Calculated properties

Calculations on Au1 Cl6 Y1 (C2) with r2SCAN+D4 yield a cell volume V of 466.2 Å³ and a number of formula units Z of 2. With r2SCAN+rVV10, we obtain for Ag2 Bi4 Sr3 (C2/m) a cell volume V (18 atoms) of 559.6 Å³.